First-principles data

[r2SCAN] SrNiF6 (space group R-3m), small hole polaron: polaron binding energy = 0.66 eV, Et − Ev = 1.48 eV, energy cost of the lattice distortion = 0.82 eV, activation energy for hopping = 0.06 eV
[r2SCAN] LiNbO2 (space group R3m), self-trapped electron (remark: no self-trapped carrier was found): polaron binding energy = 0.00 eV
[r2SCAN] BaSiF6 (space group R-3m), small hole polaron: polaron binding energy = 1.35 eV, Et − Ev = 3.75 eV, energy cost of the lattice distortion = 2.40 eV
[r2SCAN] high-BaSi2O5, small hole polaron: polaron binding energy = 1.19 eV, Et − Ev = 3.04 eV, energy cost of the lattice distortion = 1.85 eV, activation energy for hopping = 0.54 eV
[r²SCAN+rVV10] Na3SiSe4 (space group P2_1/c), small hole polaron: polaron binding energy = 0.31 eV, Et − Ev = 1.13 eV, energy cost of the lattice distortion = 0.82 eV
[r2SCAN] Hf3ZrO8 (space group P1), small hole polaron: polaron binding energy = 0.54 eV, Et − Ev = 1.57 eV, energy cost of the lattice distortion = 1.03 eV, activation energy for hopping = 0.26 eV
[r2SCAN] Ti2Ni2AlBi (space group I-42d), electron trapped by its own lattice distortion (remark: no self-trapped carrier was found): polaron binding energy = 0.00 eV
[r²SCAN+rVV10] SnB2O3F2 (space group P31m), self-trapped electron: polaron binding energy = 0.71 eV, trap level below the conduction band edge = 1.99 eV, energy cost of the lattice distortion = 1.28 eV, activation energy for hopping = 0.08 eV
[r2SCAN] 3R-CuInO2, small hole polaron (remark: no self-trapped carrier was found): polaron binding energy = 0.00 eV
[r²SCAN+rVV10] wurtzite InAs, small hole polaron (remark: no self-trapped carrier was found): polaron binding energy = 0.00 eV
[r2SCAN] α-Ga4GeO8 (space group C2/m), self-trapped electron (remark: no self-trapped carrier was found): polaron binding energy = 0.00 eV